Simulation summary

## SrLaC₄ in I4₁/amd
revTPSS results
mass per unit volume: 4.31 g cm⁻³
N(EF): 0.17 per eV per atom

## CrVO3 in P1
r²SCAN+U results
computed min. direct gap: 1.12 eV

## C13H15FN2O2 in C2/c
r²SCAN+rVV10 shifted to the HSE06 gap results
n(589 nm) at 26° from c: 1.53
real part of the refractive index for E ∥ b at 589 nm: 2.15
RI at 589 nm (vibration direction 45° from a): 2.24

## TaMnSi in Pnma
r2SCAN meta-GGA results
Mn spin moment magnitude (with SOC): 2.25 μ_B
net spin magnetic moment including spin–orbit interaction: 2.08 μB per formula unit

## a-ZrAlHfLaON (24.7 at.% Zr, 6.6 at.% Al, 5.4 at.% Hf, 1.9 at.% La, 38 at.% O and 23.3 at.% N)
r²SCAN+rVV10 results
remark: a learned potential made the glass
electronic dielectric constant: 5.44
static permittivity εs: 23.5

## VW₂Se₂S₄ in P3m1
r²SCAN+rVV10 results
remark: has imaginary modes; without LO-TO splitting
highest Γ-point phonon frequency: 433 cm^-1

## SrCaMgBiSb in Cmc21
r2SCAN meta-GGA results
remark: without LO-TO splitting
highest Γ-point phonon frequency: 252 cm^-1

## WO₃ in P4/nmm, substitutional Si impurity at the W site (Si_{W}), sublattice concentration 1/8
LDA+SOC results
M_tot per cell: 0.036 μ_B
maximum local spin moment: 0.002 μ_B

## La₃Au₄Si₄ in Immm
r2SCAN meta-GGA results
Si–Si nearest-neighbor distance: 2.43 Å
dNN(Au–Si): 2.54 Å
dNN(La–Au): 3.14 Å
dNN(La–Si): 3.17 Å

## Y₂B₆O₁₀(OH)₄·H₂O in C2/c
r²SCAN+rVV10 results
2p-projected electron count per O site in the occupied bands: 4.9
centroid of the occupied O 2p PDOS (E_VBM = 0): -2.87 eV

## CaTa₂O₆ in C2/m
HSE06 hybrid DFT results
computed band gap: 5.83 eV
observed: CaTa2O6 (phase not stated): band gap 4.0 eV

## Pd₇Se₂ in P2₁/c, (104̄)-oriented surface
r²SCAN+rVV10 results
workfunction: 5.05 eV

## V₂Mo₂O₁₁ in P1
r²SCAN+rVV10 results
formation energy per atom: -2.26 eV/atom

## CoMnO₃(OH) in Pm, (201̄)-oriented surface
r²SCAN+rVV10 results
remark: may be polar
surface energy: 1.59 J m⁻²

## Sr₄Mg₃F₁₄ in P6̄2m, electron carriers
r²SCAN+SOC results
thermopower at 900 K for a doping level of 1e+18 cm⁻³: -557 μV K⁻¹
thermopower at 900 K for a doping level of 1e+19 cm⁻³: -360 μV K⁻¹
thermopower at 900 K for a doping level of 1e+20 cm⁻³: -174 μV K⁻¹

## MgBeSn₂As₄ in I4̄
HSE06+SOC results
undoped conductivity σ along lattice vector a divided by scattering time τ at 600 K: 4.3e-05 ×10¹⁸ per Ω m s
undoped conductivity σ along lattice vector a divided by scattering time τ at 900 K: 0.0044 ×10¹⁸ per Ω m s
σcc/τ at zero doping and T = 600 K: 2.7e-05 ×10¹⁸ per Ω m s
σcc/τ at zero doping and T = 900 K: 0.0026 ×10¹⁸ per Ω m s

## Sc₂Rh₃In in P3̄m1
r2SCAN meta-GGA results
CIELAB lightness: 73
a* (CIELAB colour): 6
CIELAB yellow-blue coordinate b*: 9
CIELAB chroma: 10

## ZnB₂O₄ in I4̄, (110)-oriented surface
r2SCAN meta-GGA results
surface energy: 1.37 J m⁻²

## Sc2S3 in Fddd, at 300 K
r2SCAN meta-GGA results
cubic anharmonic force as a percentage of the harmonic force at classical thermal displacements: 17
percentage contribution of four-phonon processes to the scattering of heat-carrying phonons: 4
coherence contribution to lattice thermal conductivity in percent: 7

## LaSc₂Ag₂In₂ in R3̄m
r2SCAN meta-GGA results
magnitude of the Sc quadrupole coupling constant: 9.59 MHz
highest nuclear quadrupole resonance frequency of scandium: 2.05 MHz
Vzz(Ag): 1.90 ×10²¹ V/m²
asymmetry parameter of the electric field gradient at Ag: 0.00
Vzz(In): -4.05 ×10²¹ V/m²
asymmetry parameter of the electric field gradient at In: 0.00

## Fe5Ir4 in I4/mmm
r2SCAN meta-GGA results
slope of ln(magnetic moment) vs. ln(volume): 0.77
K: 228 GPa

## KSbSe₂ in P1̄
r²SCAN+rVV10 results
modulus of rigidity: 10.9 GPa
Young's modulus (Y): 27.9 GPa
Poisson's coefficient ν: 0.28
mass per unit volume: 4.38 g cm⁻³
K: 20.1 GPa
universal elastic anisotropy index: 1.6

## Cs₂PtCl₄ in P4/mmm, (111)-oriented surface, top layer Cl, then Cs₂PtCl₂
r²SCAN+rVV10 results
surface energy: 0.20 J m⁻²

## AuCuGaAl in F4̄3m
DFT-LDA results
density of states N(E) averaged over approximately EF ± 0.2 eV: 0.426 states/eV per atom
average Fermi velocity: 8.598 10⁵ m/s